DFT results

When NiBi2O6 [Pnnm, no. 58] is calculated with PBEsol+DMFT, the Sommerfeld coefficient γ is 3.510 mJ/(mol K²).